Simulation summary

With DFT-r2SCAN, we obtain for TaSc3O7 (Cmcm) a shortest Ta–O distance of 1.95 angstrom and a shortest Sc–O distance of 2.04 angstrom.
Calculations on ordered Hf0.5Zr0.5Sb0.5P0.5 (P-3m1) with DFT-r2SCAN yield a n(Hf 5d) per atom summed over filled states of 3.2, a mean energy of the filled hafnium 5d states measured from the Fermi level of -3.07 eV, a n(Zr 4d) per atom summed over filled states of 3.2, a mean energy of the filled zirconium 4d states measured from the Fermi level of -2.78 eV, a n(Sb 5s) per atom summed over filled states of 1.5 and a mean energy of the filled antimony 5s states measured from the Fermi level of -9.82 eV.
Calculations on Zn4Cd4CuNi3 (Pm) with r2SCAN+rVV10 yield an energy relative to competing phases of 39 meV atom⁻¹ and a D(E_F) of 0.34 per eV per atom.
With PBEsol+DMFT, we obtain for Fe6BN2 (P-31m) (at 15 GPa) a max. long-lived d moment (PM state) of 0.853 μ_B, an instantaneous d-shell moment (maximum over sites) of 1.951 μ_B and a m*/m_band of 2.164.
Calculations on TiBi2O5 (Cmc2_1) with DFT-r2SCAN yield a bulk modulus B of 40 GPa.
With DFT-HSE06, we obtain for SrCsSb (P6_3/mmc) a formation energy per atom of -0.78 eV atom⁻¹.
With r2SCAN+rVV10 with HSE06 band edges, we obtain for S on O's site in Te3SeO8 (P-1) (site 2i at 0.32 0.36 0.07, in the growth that favours it most) (remark: further charges may be stable) a ΔE_f(q = +4) with the Fermi energy at the VBM of -1.35 eV, a ΔE_f(q = +3) with the Fermi energy at the VBM of -0.16 eV, a ΔE_f(q = +2) with the Fermi energy at the VBM of 1.15 eV, a ΔE_f(q = 0) with the Fermi energy at the VBM of 3.56 eV, a ΔE_f(q = -1) with the Fermi energy at the VBM of 6.42 eV and a ΔE_f(q = -2) with the Fermi energy at the VBM of 8.78 eV.
With DFT-r2SCAN, we obtain for GaCaAs (Cmcm) (remark: metallic, and in good metals electrons carry most of the heat) a Pugh's ratio B/G of 1.28, a longitudinal elastic wave velocity (v_l) of 5.18 km/s, a transverse elastic wave velocity v_t of 3.20 km/s, a Debye-averaged speed of sound of 3.53 km/s, a Debye temperature θ_D of 367 K and a κ_L,min of 0.79 W/(m K).
With r2SCAN with HSE06 band edges, we obtain for the a-HfO2/crystalline MoV interface, with 2 O/nm² at the interface (remark: a learned potential made the glass; doubtful) a p-type Schottky barrier height of 4.084 eV.
With DFT-r2SCAN, we obtain for the (10-11) surface of Gd (R-3m) a surface formation energy of 0.90 J/m².
With r2SCAN+rVV10, we obtain for Ag2SiTe3 (P21/c) an electron effective mass along the b axis of 0.41 mₑ, an electron effective mass m_e* at 5° from a of 0.45 mₑ and a conduction-band effective mass at 5° from the normal to the (001) plane of 1.3 mₑ.
Calculations on V2LaRb3O8 (P2_1/m) with DFT-HSE06 yield a theoretical smallest direct gap of 5.38 eV and a theoretical band gap including spin-orbit coupling of 5.33 eV.
Calculations on the (10-10) surface of CaSb (P63/mmc) (8.2 Å film) with DFT-HSE06 yield a theoretical direct gap E_g,dir of 0.980 eV.
With r2SCAN with HSE06 band edges, we obtain for N replacing O in scheelite-type WBaO4 a (3+/2+) charge transition level above the VBM of 0.86 eV, a (3+/2+) charge transition level below the CBM of 5.45 eV, a (0/-) charge transition level above the VBM of 2.69 eV and a (0/-) charge transition level below the CBM of 3.62 eV.
Calculations on HfBa2S4(110) (I4/mmm) (terminated by half a layer of S over Ba2HfS2, from the bulk band edges) with r2SCAN+rVV10 yield a surface ionization potential (IP) of 5.91 eV.
With r2SCAN+rVV10, we obtain for In2BaP2 (P6_3/mmc) (600 K) a heat-carrier mean free path (median) of 27 nm, a median velocity of the phonons responsible for heat conduction of 2.2 km/s and a median phonon lifetime (heat-carrying modes) of 14 ps.
Calculations on Sc4PS4 (I4/m) with DFT-r2SCAN yield a shear modulus of elasticity of 55.1 GPa, a Young modulus of 134 GPa, a Poisson coefficient of 0.22, a density of 3.15 g/cc, a bulk modulus under hydrostatic loading of 79.4 GPa and an A^U of 0.36.
With DFT-r2SCAN, we obtain for D019 AlLa3 a 5d-projected local density of states at the Fermi level per eV per lanthanum atom of 1.12, a 4f-projected local density of states at the Fermi level per eV per lanthanum atom of 0.15 and a 3p-projected local density of states at the Fermi level per eV per aluminum atom of 0.32.
With DFT-r2SCAN, we obtain for Cu2Hf2Y (I4/mmm) a density of 9.87 g/cc, an energy relative to competing phases of 41 meV atom⁻¹, a cohesive energy per atom of 5.07 eV atom⁻¹ and a D(E_F) of 0.70 per eV per atom.
Calculations on Li2ScTiO4 (Imm2) with r2SCAN+U yield a VB1–VB2 splitting in the spin channel of the VBM of 2.69 eV.
Calculations on NiMgN(110) (P4/mmm) (d_slab = 6.6 Å) with DFT-r2SCAN (remark: doubtful) yield a surface formation energy of 0.90 J/m².
Calculations on MgNaRbO2 (C2/c) (+1.5% (001) biaxial strain) with B3LYP yield a mean atomic volume of 16.6 Å3/atom.
Calculations on N replacing S in ordered Cd0.2Zn0.8Se0.8S0.2 (Imm2) (optimal growth conditions for forming the defect) with r2SCAN with HSE06 band edges (remark: further charges may be stable) yield a ΔE_f(q = +1) with the Fermi energy at the VBM of 3.64 eV and a ΔE_f(q = -1) with the Fermi energy at the VBM of 3.15 eV.
Calculations on CrTa12 (R-3m) with DFT-r2SCAN yield a DOS at E_F of 0.60 per eV per atom.
Calculations on Nb3InS6(0001) (P6_3/mcm) (terminated by half a layer of In over 3 S) with DFT-r2SCAN yield a WF of 4.70 eV.
Calculations on NaBiF4 (I41/amd) with HSE12s (remark: doubtful) yield a directionally averaged hole effective mass (harmonic mean) of 3.295 mₑ.
With DFT-r2SCAN, we obtain for Al2Co3Fe (P4/mmm) a shortest Fe–Co distance of 2.43 angstrom and a shortest Co–Al distance of 2.46 angstrom.
Calculations on La2LiCuSi2 (P-6m2) with DFT-HSE06 yield a theoretical band-gap energy of 0.00 eV.
Calculations on TiMg2B6(0001) (P6/mmm) with DFT-r2SCAN yield a surface formation energy of 1.83 J/m².
Calculations on Cd4LiF10 (C2/m) with DFT-r2SCAN yield an avg. Bader vol. (Li) of 3.1 Å^3, an avg. Bader vol. (Cd) of 13.6 Å^3 and an avg. Bader vol. (F) of 12.8 Å^3.
Calculations on Al2PtRu (P4/mmm) with DFT-r2SCAN yield a formation energy per atom of -1.01 eV atom⁻¹.
Calculations on Zr2FeLiO6 (R3) with PBEsol+DMFT yield a theoretical band-gap energy of 3.72 eV.